Simulation summary

Ag2MnTeO6 (#146) by r2SCAN+U → first moment of the normalized silver partial phonon density of states 84 1/cm, first moment of the normalized manganese partial phonon density of states 336 1/cm, first moment of the normalized tellurium partial phonon density of states 242 1/cm, first moment of the normalized oxygen partial phonon density of states 446 1/cm
Ba2Pd6Sb (#12) by r²SCAN → mean atomic volume 21 A^3/atom
In2AlP2As (#156), +1% biaxial (0001) strain at constant perpendicular cell length by N12 → E_strain 2.495 meV atom⁻¹, ⟨σ∥⟩ (tension positive) 1.687 GPa
BaLa3Se4 (#194) by r2SCAN+rVV10 → mean atomic volume 30 A^3/atom
Co2PdTa4Se12 (#12) by r2SCAN+rVV10 → calculated density 7.75 g/cc
delta-TiH2 (Fm-3m), +2% uniaxial strain along [110] by LAK → N(E) within ~0.2 eV of EF 0.348 states/eV per atom, E_strain -4.477 meV atom⁻¹, uniaxial stress (+ tensile, − compressive) -1.354 GPa
AgCuInGaTe4 (#82), indium-site vacancy, at the chemical potential limit most favorable to the defect by r2SCAN+rVV10 with HSE06 band edges → defect formation energy ΔHD,q (q = 0, EF = EV) 2.17 eV, defect formation energy ΔHD,q (q = -1, EF = EV) 2.19 eV, defect formation energy ΔHD,q (q = -2, EF = EV) 2.45 eV, defect formation energy ΔHD,q (q = -3, EF = EV) 2.99 eV
Fm-3m Rh(111) on Cm B4C(010) by r2SCAN+rVV10 → minimum interfacial distance 1.99 Å
La5Ag2Sn (#140), potassium dopant on a lanthanum site (12-fold site), substituted fraction x = 1/20 by HSE06 → substitution energy E_sub 1.4 eV
HfTiRh (#107) by r²SCAN → maximum ρλ over the transport axes 19.2 ×10⁻¹⁶ Ω m²
Ba3In8Ga3 (C2/m) by r²SCAN → 4s-projected electron count per Ga site in the occupied bands 1.3, band center ε_4s − EF of occupied Ga states -5.77 eV, 4p-projected electron count per Ga site in the occupied bands 2.2, band center ε_4p − EF of occupied Ga states -2.57 eV
Ca3LaPd2Zn4 (#5) by PET-OMAD-S (machine-learned potential) → bulk modulus K 56 GPa
Nd3InC (#221) by r2SCAN+rVV10 → bulk modulus K 69 GPa
CrV2Se6 (C2/m) by r2SCAN+rVV10 → bulk modulus K 38 GPa
BiSbTe3 (#160), temperature: 600, bands: hse06, carriers: holes, doping: 19 by strained cells' stresses (r2SCAN+rVV10) → longitudinal elastic constant supplied to AMSET 56 GPa
Tl2SbBi (#122) by PET-OMAD-S (machine-learned potential) → formation energy from the elements 0.2 eV atom⁻¹